Computed values

At the DFT-r2SCAN level, U2AsN2 (space group P-3m1) shows an energy above hull of 0.0 meV/atom, a cohesive energy of 6.25 eV/atom, a states at Fermi level of 0.42 per eV per atom, an unenhanced Sommerfeld coefficient of 4.90 mJ/(mol K²), a density of 11.07 g/cm³ and a formation energy with spin-orbit coupling of -1.624 eV/atom.
At the DFT-r2SCAN level, MgNi2RhN (space group P4/mmm) shows an energy above hull of 114 meV/atom, a cohesive energy of 4.44 eV/atom, a states at Fermi level of 0.79 per eV per atom, an unenhanced Sommerfeld coefficient of 9.35 mJ/(mol K²) and a density of 7.41 g/cm³.
According to DFT-r2SCAN, orthorhombic MgGeN2 has a vibrational entropy (50 K) of 1.6 J/(mol K), a vibrational entropy (100 K) of 9.6 J/(mol K), a vibrational entropy (200 K) of 33.2 J/(mol K), a vibrational entropy (298 K) of 56.8 J/(mol K), a vibrational entropy (600 K) of 112.8 J/(mol K) and a vibrational entropy (1000 K) of 160.0 J/(mol K).
At the r2SCAN+rVV10 level, SrAl2As2 (space group R-3m) shows a vibrational entropy (50 K) of 14.0 J/(mol K), a vibrational entropy (100 K) of 49.5 J/(mol K), a vibrational entropy (200 K) of 111.0 J/(mol K), a vibrational entropy (298 K) of 155.0 J/(mol K), a vibrational entropy (600 K) of 238.0 J/(mol K) and a vibrational entropy (1000 K) of 301.0 J/(mol K).
According to r2SCAN+rVV10, C16H8Br4I3S12 (space group P-1) has an energy above hull of 249 meV/atom, a cohesive energy of 4.24 eV/atom, a states at Fermi level of 0.12 per eV per atom, an unenhanced Sommerfeld coefficient of 12.5 mJ/(mol K²), a density of 2.82 g/cm³ and a formation energy with spin-orbit coupling of 0.166 eV/atom.
At the DFT-r2SCAN level, MgZnNI (space group Pnma) shows an isochoric heat capacity (50 K) of 32.0 J/(mol K), an isochoric heat capacity (100 K) of 54.0 J/(mol K), an isochoric heat capacity (200 K) of 73.6 J/(mol K), an isochoric heat capacity (298 K) of 84.0 J/(mol K), an isochoric heat capacity (600 K) of 94.8 J/(mol K) and an isochoric heat capacity (1000 K) of 98.0 J/(mol K).
At the DFT-r2SCAN level, BaMg2InGa (space group I4mm) shows an energy above hull of 3 meV/atom, a cohesive energy of 2.54 eV/atom, a states at Fermi level of 0.42 per eV per atom, an unenhanced Sommerfeld coefficient of 5.00 mJ/(mol K²) and a density of 4.42 g/cm³.
According to PET-OMat, harmonic, on a structure that the potential relaxed and DFT didn't, Sc3Ge2 (space group I4/mcm) has a ratio of the lowest phonon gap's upper edge to its lower (1 if there is no gap) by a learned potential of 1.13, a zero-point energy by a learned potential of 31.2 meV per atom and a vibrational entropy at 298 K by a learned potential of 164.0 J/(mol K).
According to DFT-r2SCAN, Ce2CoGe (space group P2_1/m) has an energy above hull of 40 meV/atom, a cohesive energy of 4.69 eV/atom, a states at Fermi level of 1.06 per eV per atom, an unenhanced Sommerfeld coefficient of 10.00 mJ/(mol K²) and a density of 7.71 g/cm³.
At the PBEsol+DMFT level, Bi2CuO4(1 0 0) surface (space group I4/mmm) (3.9 Å film) shows an electronic heat capacity coefficient γ of 6.489 mJ/(mol K²).
According to DFT-PBEsol, In2BiP (space group P-4m2) has a mean linear thermal expansion coefficient at 300 K of 4.854 10⁻⁶/K, a mean Grüneisen parameter at 300 K of 0.546, a heat capacity at constant pressure at 300 K of 95.12 J/(mol K) and an entropy at 298.15 K of 168.40 J/(mol K).
According to PBEsol+DMFT, TiSe (space group Pnma) (-1.6% uniaxial strain along [001]) has an electronic heat capacity coefficient γ of 3.124 mJ/(mol K²).
At the DFT-r2SCAN level, Zn7Al (space group I4/mmm) shows an energy above hull of 36 meV/atom, a cohesive energy of 1.70 eV/atom, a states at Fermi level of 0.29 per eV per atom, an unenhanced Sommerfeld coefficient of 5.36 mJ/(mol K²) and a density of 6.89 g/cm³.
According to DFT-r2SCAN, Rb2Au2Sn (space group C2/c) has an energy above hull of 76 meV/atom, a cohesive energy of 2.65 eV/atom, a states at Fermi level of 0.22 per eV per atom, an unenhanced Sommerfeld coefficient of 2.55 mJ/(mol K²), a density of 7.11 g/cm³ and a formation energy with spin-orbit coupling of -0.312 eV/atom.
According to DFT-r2SCAN, ScZrRh2 (space group P4/mmm) has an energy above hull of 36 meV/atom, a cohesive energy of 6.09 eV/atom, a states at Fermi level of 0.72 per eV per atom, an unenhanced Sommerfeld coefficient of 6.76 mJ/(mol K²) and a density of 8.27 g/cm³.
At the r2SCAN, quasi-harmonic to first order, at constant pressure, with the electrons' part, if any level, BaLaGa3O7 (space group Cmm2) shows a heat capacity at constant pressure at 300 K by r2SCAN of 238 J/(mol K).
At the DFT-r2SCAN level, VMo2 (space group Cmcm) shows an energy above hull of 13 meV/atom, a cohesive energy of 5.43 eV/atom, a states at Fermi level of 0.47 per eV per atom, an unenhanced Sommerfeld coefficient of 3.30 mJ/(mol K²) and a density of 9.09 g/cm³.
According to r2SCAN+rVV10, NiTe (space group P4/nmm) has an energy above hull of 38 meV/atom, a cohesive energy of 3.88 eV/atom, a states at Fermi level of 0.57 per eV per atom, an unenhanced Sommerfeld coefficient of 2.68 mJ/(mol K²), a density of 7.45 g/cm³ and a formation energy with spin-orbit coupling of -0.165 eV/atom. Measurements on NiTe (NiAs type, P63/mmc) find a density of 8.08 g/cm³ (powder, pycnometry) and a formation enthalpy of -37.6 kJ/mol (298 K). Measurements on NiTe (P63/mmc) find a cohesive energy of 660 kJ/mol (heats of formation).
At the PET-OMAD-S (machine-learned potential) level, ScS (space group P63/mmc) shows an entropy at 298.15 K of 50.58 J/(mol K).
At the r2SCAN, harmonic, at constant volume level, Ruddlesden-Popper SrLa2Al2O7 (space group I4/mmm) shows a harmonic heat capacity at 298 K by r2SCAN of 233 J/(mol K).
At the PBEsol+DMFT level, Zr4FeAl2O (space group P-3m1) shows an electronic heat capacity coefficient γ of 11.720 mJ/(mol K²).
At the DFT-r2SCAN level, Zn4Ga2Al3 (space group P3m1) shows an energy above hull of 102 meV/atom, a cohesive energy of 2.38 eV/atom, a states at Fermi level of 0.36 per eV per atom, an unenhanced Sommerfeld coefficient of 7.56 mJ/(mol K²) and a density of 5.59 g/cm³.
According to PBEsol+DMFT, RuRhCo2Al4 (space group I4/mmm) has an electronic heat capacity coefficient γ of 5.600 mJ/(mol K²).
According to r2SCAN+rVV10, amorphous Al55Si45 oxynitride with 42% N (remark: a learned potential made the glass) has a vibrational entropy at 300 K of 1.44 k_B per atom and a zero-point energy of 100 meV/atom.
According to DFT-r2SCAN, brown phase BaNd2CuO5 has a vibrational entropy (50 K) of 18.0 J/(mol K), a vibrational entropy (100 K) of 65.7 J/(mol K), a vibrational entropy (200 K) of 157.5 J/(mol K), a vibrational entropy (298 K) of 228.6 J/(mol K), a vibrational entropy (600 K) of 371.7 J/(mol K) and a vibrational entropy (1000 K) of 483.3 J/(mol K).
At the DFT-r2SCAN level, LaNiCuZn (space group R3m) shows an energy above hull of 19 meV/atom, a cohesive energy of 3.78 eV/atom, a states at Fermi level of 0.75 per eV per atom, an unenhanced Sommerfeld coefficient of 7.04 mJ/(mol K²) and a density of 7.28 g/cm³.
At the DFT-r2SCAN level, FeCoIr2 (space group I4/mmm) shows an energy above hull of 69 meV/atom, a cohesive energy of 5.96 eV/atom, a states at Fermi level of 0.88 per eV per atom, an unenhanced Sommerfeld coefficient of 8.28 mJ/(mol K²), a density of 16 g/cm³ and a formation energy with spin-orbit coupling of -0.052 eV/atom.
According to PBEsol+DMFT, CaRu2SiP (space group I4mm) has an electronic heat capacity coefficient γ of 7.195 mJ/(mol K²).
At the PBEsol+DMFT level, FeZn2 (space group Cmcm) shows an electronic heat capacity coefficient γ of 53.55 mJ/(mol K²).
According to DFT-r2SCAN, Y3Cu4Si4 (space group Immm) has an isochoric heat capacity (50 K) of 60 J/(mol K), an isochoric heat capacity (100 K) of 152 J/(mol K), an isochoric heat capacity (200 K) of 229 J/(mol K), an isochoric heat capacity (298 K) of 252 J/(mol K), an isochoric heat capacity (600 K) of 268 J/(mol K) and an isochoric heat capacity (1000 K) of 272 J/(mol K).
At the r2SCAN+rVV10 level, Tl2PbS2 (space group P-3m1) shows an energy above hull of 6 meV/atom, a cohesive energy of 3.31 eV/atom, a states at Fermi level of 0.008 per eV per atom, an unenhanced Sommerfeld coefficient of 0.095 mJ/(mol K²), a density of 7.90 g/cm³ and a formation energy with spin-orbit coupling of -0.423 eV/atom.
According to PBEsol+DMFT, Nb2AlN (space group P6_3/mmc) has an electronic heat capacity coefficient γ of 2.700 mJ/(mol K²).